Calculated properties

[r2SCAN] Ga2TaAsO8 [Cmmm]: calculated VBM–CBM gap = 1.70 eV